First-principles data

| compound | space group | system | lab value | method | remark | result |
|---|---|---|---|---|---|---|
| CdIn2SiN4 | I-42m | - | - | DFT-PBEsol | without LO-TO splitting | top optical phonon 771 cm-1 |
| Ti4Co3Pd | R-3m | - | - | DFT-r2SCAN | - | site moments (Pd) -0.09 μB |
| MgZr4N5 | No. 71 | - | - | DFT-r2SCAN | - | density 6.476 g/cm³; mean distance to the nearest neighbour 2.266 Å; lattice constant a 3.225 Å; lattice constant b 4.538 Å; lattice constant c 16.09 Å; mean distance from the Zr site to its 6 nearest neighbours 2.276 Å |
| wurtzite zinc(II) oxide | No. 186 | - | band gap 3.2 eV (wurtzite), band gap 3.4 eV (wurtzite, 300 K) | DFT-HSE06 | - | calculated least direct gap 2.53 eV; calculated band gap with spin-orbit coupling 2.51 eV |
| SmCoGe2 | No. 63 | - | - | DFT-r2SCAN | - | resistivity times mean free path along worst axis 39.7 ×10⁻¹⁶ Ω m² |
| Cr(100)/BaAgP(10-10) stack | - | - | - | r²SCAN+rVV10 with HSE06 band edges | this method failed a lab check: a barrier's change between two metals on one substrate | electron barrier 0.49 eV; hole barrier 0.25 eV |
| Bi2ScIrO8 | No. 65 | - | - | DFT-HSE06 | - | sizes of the largest moments within atomic spheres (Ir) 0.54 μB; sizes of the largest moments within atomic spheres (O) 0.11 μB |
| Pd(111)/Ge4As2Te7(0001) interface | - | - | - | r²SCAN+rVV10 | this method failed a lab check: work of separation | work of separation 1.98 J/m² |
| C9H20O4S2 | No. 2 | - | - | r²SCAN+rVV10 | - | electrons per atom (filled shells, C 2p) 3.2; band centre from the valence band top (filled shells, C 2p) -3.72 eV; electrons per atom (filled shells, H 1s) 0.7; band centre from the valence band top (filled shells, H 1s) -4.19 eV; electrons per atom (filled shells, O 2p) 4.8; band centre from the valence band top (filled shells, O 2p) -2.20 eV |
| Y4C2F | No. 74 | - | - | DFT-r2SCAN | - | field gradient Vzz (F) 0.72 ×10²¹ V/m²; field gradient's asymmetry (F) 0.61 |
| amorphous O-Ti (33.3 at.% Ti, balance O) | - | N at the O position (NO), site-averaged | - | DFT-HSE06 | this method failed its lab check; a learned potential made the glass | transition level above valence band (+1/0) 2.87 eV; transition level below conduction band (+1/0) 1.37 eV; transition level above valence band (0/-1) 1.92 eV; transition level below conduction band (0/-1) 2.32 eV; transition level above valence band (+1/-1) 2.40 eV; transition level below conduction band (+1/-1) 1.84 eV |
| MoPd2Au | R3m | - | - | DFT-r2SCAN | - | elastic constant (C11) 229 GPa; elastic constant (C12) 213 GPa; elastic constant (C13) 134 GPa; elastic constant (C33) 288 GPa; elastic constant (C44) 45.0 GPa; elastic constant (C14) -9.1 GPa |